zirconium ruthenium antimonide (Zr6RuSb2) [P-62m, No. 189] was studied in r2SCAN meta-GGA, where its temperature coefficient of resistivity at 300 K equals 0.35 % per K, its resistivity ρ at T = 77 K equals 24 micro-ohm cm, its 8 nm wire resistivity at 300 K along the best of three axes equals 69 micro-ohm cm, its current-weighted electron mean free path at 300 K equals 1.6 nm, its Drude relaxation time at 300 K equals 4.4 fs and its electron thermal conductivity ke at 300 K (WF law) equals 5.8 W/mK.